Computed values

According to r2SCAN+rVV10, C16H22Br2N2 [P-1] has an energy above hull of 158 meV/atom, a cohesive energy of 4.58 eV/atom and a density of 1.70 g/cm³.

At the r2SCAN meta-GGA level, FeU2S5 [C2/c] shows an energy above hull of 0.0 meV/atom, a cohesive energy of 5.30 eV/atom, a density of 7.03 g/cm³ and a formation energy with spin-orbit coupling of -1.504 eV/atom.